First-principles data

compound; space group; case; theory; energy of adsorption of H2O at a metal or metalloid ion site [eV]; energy of adsorption of NH3 at a metal or metalloid ion site [eV]; relative energy of adsorption ΔE_ad(H2O) − ΔE_ad(NH3) at a surface metal or metalloid ion [eV]
CoAlO3; P21/c; (100) surface, on: cation; DFT-r2SCAN; -1.46; -1.93; 0.47